Simulation summary

r2SCAN+rVV10 gives amorphous Si₁₆.₂Al₁₃.₁Sr₉.₃O₆₁.₄ (remark: a learned potential made the glass; this method failed its lab check; its conductivities tend to be low) a thermal conductivity at 300 K from Allen-Feldman theory of 0.752 W m⁻¹ K⁻¹ and a thermal diffusivity at 300 K of 0.390 mm²/s.